Zr2Ta2Au (I4/mmm)
functional: PET-OMAD-S (machine-learned potential)
unit-cell volume (10 atoms): 190.8 Å³

BaMnCoP2 (I-4m2)
functional: r²SCAN
unit-cell volume: 192.5 Å³
number of formula units Z: 2
volume per atom: 19.25 Å³

AgAlGeSe4 (I-4)
functional: GGA-PBEsol
unit-cell volume: 341.2 Å³
number of formula units Z: 2

TiPt₂Al₇ (I4/mmm, no. 139)
functional: r²SCAN
unit-cell volume: 331.0 Å³
number of atoms in the cell: 20

Y₂NiZn (P2₁/m, no. 11)
functional: r²SCAN
unit-cell volume: 172.6 Å³
number of atoms in the cell: 8

Au2AgSn (R3m)
functional: GGA-PBEsol
unit-cell volume (hexagonal axes): 246.8 Å³
number of atoms in the cell: 12
volume per atom: 20.57 Å³

TiNbCr4 (F-43m)
functional: MS-B86bl
unit-cell volume (24 atoms): 320.5 Å³

MgSiF₆ (P4/mmm, no. 123)
functional: rev-vdW-DF2
unit-cell volume (8 atoms): 107.2 Å³

rhombohedral perovskite LaAlO₃
functional: GGA-PBEsol
unit-cell volume (hexagonal axes): 323.7 Å³
number of formula units Z: 6

Ga₂Te₂BrI (Cm, no. 8)
functional: LDA
unit-cell volume: 383.3 Å³
number of formula units Z: 2
volume per atom: 31.94 Å³

WFe₅ (P-62m, no. 189)
functional: GGA-PBEsol
unit-cell volume: 65.06 Å³
number of formula units Z: 1

Mg₂HgZnS₄ (I-42m, no. 121)
functional: WC
unit-cell volume: 357.0 Å³
number of formula units Z: 2

YPt5Sb (R-3m)
functional: r²SCAN
unit-cell volume (hexagonal axes): 764.4 Å³
number of formula units Z: 6

Ga₃PAs₂ (Imm2, no. 44)
functional: PET-OMat-S (machine-learned potential)
unit-cell volume: 273.4 Å³
number of formula units Z: 2

BaNiIrZn (R3m, no. 160)
functional: r²SCAN
unit-cell volume (hexagonal axes): 262.1 Å³
number of formula units Z: 3
volume per atom: 21.84 Å³

Ba₂InGaO₅ (Imma, no. 74)
functional: r²SCAN+rVV10
unit-cell volume (Z = 4): 560.9 Å³
volume per atom: 15.58 Å³

Ca3SnO4 (Amm2)
functional: r²SCAN
unit-cell volume (Z = 20): 2360 Å³

Ca₁₂Ga₁₄O₃₃ (I-4, no. 82)
functional: r²SCAN
unit-cell volume (Z = 2): 1837 Å³

K₂PdICl₄ (P2₁/c, no. 14)
functional: r²SCAN
unit-cell volume: 961.6 Å³
number of atoms in the cell: 32

NiTe (R-3m, no. 166)
functional: r²SCAN
unit-cell volume (hexagonal axes): 245.3 Å³
number of atoms in the cell: 12

KCuS (Pnma, no. 62)
functional: r²SCAN
unit-cell volume: 359.2 Å³
number of formula units Z: 4

Tl₂BaIn₂I₆ (I4/mmm, no. 139)
functional: r²SCAN+rVV10
unit-cell volume: 872.1 Å³
number of formula units Z: 2
volume per atom: 39.64 Å³

Ba₂AuN (P-3m1, no. 164)
functional: r²SCAN+rVV10
unit-cell volume: 109.2 Å³
number of atoms in the cell: 4
volume per atom: 27.31 Å³

KLiBi₂Te₄ (R-3m, no. 166)
functional: HSE06
unit-cell volume (hexagonal axes): 793.4 Å³
number of formula units Z: 3
volume per atom: 33.06 Å³

Te (C2/m, no. 12)
functional: LDA
remark: doubtful: it relaxed to a cell whose proportions differ from the given one's by over 8%
unit-cell volume: 188.6 Å³
number of atoms in the cell: 6

ordered W₀.₅Mo₀.₅S₂ (P-3m1, no. 164)
functional: optB88-vdW
unit-cell volume (12 atoms): 219.2 Å³

Fe₃Cd (Pm-3n, no. 223)
functional: MACE-MPA-0 (machine-learned potential)
unit-cell volume: 111.6 Å³
number of atoms in the cell: 8

Fe₃Co₄Si (I4/mmm, no. 139)
functional: GGA-PBEsol
unit-cell volume: 172.6 Å³
number of atoms in the cell: 16

Ac₂NOBr (P3m1, no. 156)
functional: GGA-PBEsol
unit-cell volume: 118.9 Å³
number of atoms in the cell: 5

CdSnSe₂ (P-6m2, no. 187)
functional: MACE-MPA-0 (machine-learned potential)
unit-cell volume: 125.5 Å³
number of formula units Z: 1

TiTaSi₄ (F222, no. 22)
functional: GGA-PBEsol
unit-cell volume: 338.6 Å³
number of formula units Z: 4

NbMo₃Se₈ (P-6m2, no. 187)
functional: PBE+D3(BJ)
unit-cell volume (Z = 1): 240.7 Å³